compound & space group & functional & result \\
\hline
MgZn(TeO3)2 & C2/c & DFT-r2SCAN & V$_{zz}$(Mg) 2.84 ×10²¹ V/m²; η of the EFG at Mg 0.38; Mg quadrupolar coupling magnitude 13.7 MHz; highest-frequency Mg NQR line 4.00 MHz; V$_{zz}$(Zn) 5.98 ×10²¹ V/m²; η of the EFG at Zn 0.34 \\
magnesium nickel arsenide MgNi$_7$As$_2$ & I4/mmm, tetragonal & DFT-r2SCAN & V$_{zz}$(Mg) -0.15 ×10²¹ V/m²; η of the EFG at Mg 0.00; Mg quadrupolar coupling magnitude 0.733 MHz; highest-frequency Mg NQR line 0.220 MHz; V$_{zz}$(As) 1.29 ×10²¹ V/m²; η of the EFG at As 0.00 \\
NaGdTeS & R3m, rhombohedral & r2SCAN+rVV10 & V$_{zz}$(Na) -0.036 ×10²¹ V/m²; η of the EFG at Na 0.00; Na quadrupolar coupling magnitude 0.089 MHz; highest-frequency Na NQR line 0.045 MHz; V$_{zz}$(Gd) 3.17 ×10²¹ V/m²; η of the EFG at Gd 0.01 \\
radium nickel nitride Ra$_2$NiN$_2$ & I4/mmm, tetragonal & DFT-r2SCAN & V$_{zz}$(N) -2.93 ×10²¹ V/m²; η of the EFG at N 0.01; N quadrupolar coupling magnitude 1.45 MHz; highest-frequency N NQR line 1.09 MHz \\
LiLuP$_4$O$_{12}$ & C2/c, monoclinic & DFT-r2SCAN & V$_{zz}$(Li) -0.185 ×10²¹ V/m²; η of the EFG at Li 0.32; Li quadrupolar coupling magnitude 0.179 MHz; highest-frequency Li NQR line 0.091 MHz; V$_{zz}$(Lu) 9.10 ×10²¹ V/m²; η of the EFG at Lu 0.74 \\
Pt-Cu-Au compound PtCu$_2$Au & Pmmm, orthorhombic & DFT-r2SCAN & V$_{zz}$(Cu) -0.85 ×10²¹ V/m²; η of the EFG at Cu 0.62; Cu quadrupolar coupling magnitude 4.53 MHz; highest-frequency Cu NQR line 2.40 MHz \\
La-Mg-In compound La$_4$MgIn$_{12}$ & Im$\bar{3}$m, cubic & DFT-r2SCAN & V$_{zz}$(La) 4.79 ×10²¹ V/m²; η of the EFG at La 0.00; La quadrupolar coupling magnitude 23.8 MHz; highest-frequency La NQR line 5.11 MHz; V$_{zz}$(Mg) 0.00 ×10²¹ V/m² \\
AcGaSe2 & P21/m & r2SCAN+rVV10 & V$_{zz}$(Ga) -13.6 ×10²¹ V/m²; η of the EFG at Ga 0.11; Ga quadrupolar coupling magnitude 56.1 MHz; highest-frequency Ga NQR line 28.1 MHz; V$_{zz}$(Ac) -4.38 ×10²¹ V/m²; η of the EFG at Ac 0.36 \\
Ta-Nb-W compound Ta$_3$Nb$_4$W$_2$ & C2/m, monoclinic & DFT-r2SCAN & V$_{zz}$(W) -5.67 ×10²¹ V/m²; η of the EFG at W 0.71 \\
Ba-Mg-Ag compound BaMg$_4$Ag$_4$ & I4/m, tetragonal & DFT-r2SCAN & V$_{zz}$(Ba) 7.73 ×10²¹ V/m²; η of the EFG at Ba 0.00; Ba quadrupolar coupling magnitude 44.1 MHz; highest-frequency Ba NQR line 22.1 MHz; V$_{zz}$(Mg) 1.09 ×10²¹ V/m²; η of the EFG at Mg 0.13 \\
Mg-Pt-Zn compound Mg$_5$Pt$_4$Zn$_4$ & I4/m, tetragonal & DFT-r2SCAN & V$_{zz}$(Zn) 7.00 ×10²¹ V/m²; η of the EFG at Zn 0.38; Zn quadrupolar coupling magnitude 20.7 MHz; highest-frequency Zn NQR line 6.04 MHz \\
CrGeON & Pmc2$_1$, orthorhombic & DFT-r2SCAN & V$_{zz}$(N) -4.52 ×10²¹ V/m²; η of the EFG at N 0.84; N quadrupolar coupling magnitude 2.23 MHz; highest-frequency N NQR line 2.14 MHz \\